DFT results

rev-vdW-DF2 predicts that 9R-RuBaO3 has a unit cell volume (hexagonal axes) of 616.5 Å³ and a number of atoms in the cell of 45.